First-principles data

At the r²SCAN level, tetragonal La2Pt4SnSi3 (space group P-4m2) shows a resistivity times mean free path along worst axis of 33.6 ×10⁻¹⁶ Ω m².